{"compound": "Mn2Ac2O3Se2", "space_group": "No. 139", "method": "DFT (r2SCAN)", "DOS effective mass md* of the conduction band [m_0]": 1.2, "300 K effective density of conduction-band states NC [cm⁻³]": 3.4e+19, "splitting between the lowest CB and the next like-spin CB [eV]": 0.00, "effective mass of a hole (m*h) [m_0]": 2.6, "valence band DOS mass [m_0]": 6.5, "valence-band effective DOS at 300 K [cm⁻³]": 4.2e+20}